Simulation summary

* Ca2Cu in Pnma: r2SCAN magnetic moment 0.00 μB per formula unit
* Ag2MoO4 in P-1: r2SCAN net magnetic moment 0.00 μB/formula unit
* Ni2In-type FeNiGe: LDA (remark: other calculations of this phase find no net moment) total magnetic moment per formula unit 1.50 μB
* NaMn2TlF7 in Imm2: r2SCAN (remark: another spin order may be lower) net magnetic moment 9.00 μB/formula unit
* K2B2P2O7 in P-3m1: r²SCAN+rVV10 net moment 0.00 μB/formula unit
* MoMn2FeB4 in Pm: r2SCAN net magnetisation per formula unit 7.32 μ_B
* Co2PtNiAl2 in P4mm: WC (remark: another spin order may be lower) magnetic moment 1.44 μB/formula unit
* Co3AgAu3 in I4mm: r2SCAN (remark: another spin order may be lower) net magnetic moment 5.65 μB per formula unit
* silver monobromide (AgBr) in C2/m: HSE06 magnetic moment 0.00 μB/formula unit
* Er2Rh3Zn in P-3m1: r2SCAN (remark: 4f moments left out) magnetic moment per formula unit 0.00 μB
* InAlCuO4 in R3m: PBE (remark: another spin order may be lower) magnetic moment per formula unit 0.99 μB
* Mn3Fe3OsN7 in R3: r2SCAN (remark: the magnetic order is undecided) total magnetic moment 1.25 μB per formula unit